Computed values

crystal; symmetry; case; theory; result
Hf6PtSn; P-3; -; DFT-PBEsol; "electronic density of states near the Fermi level (within about 0.4 eV) 0.832 states/eV per atom; energy difference ΔE with respect to the Pm-3 ordered configuration -31.06 meV per atom"
A15 Ti3Pt; -; Zn atom occupying a Pt lattice site (ZnPt), 1 in every 8 substituted; DFT-r2SCAN; electronic density of states near the Fermi level (within about 0.4 eV) 1.150 states/eV per atom
Ti5TaRu6; Cmmm; -; BEEF-vdW; electronic density of states near the Fermi level (within about 0.4 eV) 0.529 states/eV per atom
Zr3Bi2Sn; Cmcm; -; WC; electronic density of states near the Fermi level (within about 0.4 eV) 0.840 states/eV per atom
TaW3Mo3N7; Cm; Nb atom occupying a Mo lattice site (NbMo) (site 1 of 3), 1 in every 9 substituted; DFT-PBEsol; electronic density of states near the Fermi level (within about 0.4 eV) 0.459 states/eV per atom
Co3MoN4; Pmn21; -; DFT (LDA); electronic density of states near the Fermi level (within about 0.4 eV) 0.630 states/eV per atom
MgZrBi; P4/nmm; -; DFT (LDA); electronic density of states near the Fermi level (within about 0.4 eV) 0.431 states/eV per atom
Sc6Si2GeBr6; C2/m; -; r2SCAN+D3(BJ); "electronic density of states near the Fermi level (within about 0.4 eV) 0.177 states/eV per atom; alloy formation enthalpy from the R-3m parent compounds Sc2GeBr2 and Sc2SiBr2 0.121 meV per atom"
Be17Ta2; R-3m; neutral Ta vacancy (VTa), 38 atoms per supercell; DFT-HSE06; electronic density of states near the Fermi level (within about 0.4 eV) 0.149 states/eV per atom
IrInO4; I41md; in the unit cell of IrAlO4; DFT-PBEsol; electronic density of states near the Fermi level (within about 0.4 eV) 0.440 states/eV per atom
Au6Si; P4/mmm; -; DFT-HSE06; electronic density of states near the Fermi level (within about 0.4 eV) 0.271 states/eV per atom
YB2C; Pbam; -; DFT-PBEsol; electronic density of states near the Fermi level (within about 0.4 eV) 0.205 states/eV per atom
La3As2Se; C2/m; -; DFT-HSE06; electronic density of states near the Fermi level (within about 0.4 eV) 0.279 states/eV per atom
TaNb4W; C2/m; -; optB88-vdW; electronic density of states near the Fermi level (within about 0.4 eV) 1.210 states/eV per atom
TiIrO4; P-421m; -; DFT-PBEsol; "electronic density of states near the Fermi level (within about 0.4 eV) 0.370 states/eV per atom; energy difference ΔE with respect to the I41md ordered configuration -11.42 meV per atom"
AgTeF6; Fm-3m; neutral F interstitial, 32-atom cell; DFT-HSE06; electronic density of states near the Fermi level (within about 0.4 eV) 0.318 states/eV per atom
Ti4Fe2IrRh; P4/mmm; (1+1) SL; WC; "electronic density of states near the Fermi level (within about 0.4 eV) 0.819 states/eV per atom; near-EF spin polarization 31.83 %; largest single-site spin moment (m_max) 1.095 μ_B; spin-orbit-induced magnetic anisotropy energy (positive for an easy axis) -0.001 meV per atom; magneto-crystalline anisotropy energy (MAE) per volume (positive values favour an easy axis) -0.008 MJ/m³; orbital magnetic moment of the most magnetic element 0.011 μ_B"
YNi4Ge; Cmmm; -; DFT-r2SCAN; electronic density of states near the Fermi level (within about 0.4 eV) 0.645 states/eV per atom
Cu3PSe4; P-43m; -; DFT-HSE06; electronic density of states near the Fermi level (within about 0.4 eV) 0.155 states/eV per atom
HfTiFe2Ir2Ga2; P-4m2; -; AM05; electronic density of states near the Fermi level (within about 0.4 eV) 0.360 states/eV per atom
Ti6NiBi2; P31m; -; DFT-r2SCAN; electronic density of states near the Fermi level (within about 0.4 eV) 0.921 states/eV per atom
NbW4CrN6; P-6m2; ferromagnetic; DFT (LDA); "electronic density of states near the Fermi level (within about 0.4 eV) 0.566 states/eV per atom; near-EF spin polarization 17.89 %; largest single-site spin moment (m_max) 1.530 μ_B"
L12 Pt3Sn; Pm-3m; Lu atom occupying a Sn lattice site (LuSn), 1 in every 8 substituted; r2SCAN+SOC; electronic density of states near the Fermi level (within about 0.4 eV) 0.348 states/eV per atom
TaWGe; P31m; vanadium atom occupying a Ta lattice site, 1 in every 9 substituted; DFT-PBEsol; electronic density of states near the Fermi level (within about 0.4 eV) 0.435 states/eV per atom